| Formula | Symmetry | Theory | Longest distance from K to its first shell of neighbours [Å] |
|---|---|---|---|
| K3Na6As2P | Immm | HSE06 | 3.193 |